Formula & Space group & Method & Result \\
\hline
zinc blende MgS & - & DFT (PBEsol) & volume of the conventional unit cell 180.4 Å³; number of formula units Z 4 \\
intermetallic Hf2Mo & No. 63 & rev-vdW-DF2 & volume of the conventional unit cell (12 atoms) 235.5 Å³; volume per atom 19.62 Å³ \\
Cd3HgSTe3 & No. 160 & HSE06 hybrid DFT & volume of the conventional unit cell (hexagonal axes, 24 atoms) 786.1 Å³; volume per atom 32.75 Å³ \\
intermetallic Hf2ZrTa3Mn6 & No. 65 & r2SCAN+rVV10 & volume of the conventional unit cell (Z = 2) 354.3 Å³; volume per atom 14.76 Å³ \\